Calculated properties

1. Cs2KAuGe4 [Pmmn]: DFT (r2SCAN) net moment 0.00 μB per formula unit
2. CaMg2Sb2 [P-3m1]: DFT (r2SCAN) net moment 0.00 μB per formula unit
3. Cd3Mn2SeTe4 [I-4m2]: r2SCAN+rVV10 (remark: not the ground state) net moment 10.0 μB per formula unit
4. Co2FeSi [Fm-3m]: DFT (r2SCAN) net moment 5.98 μB per formula unit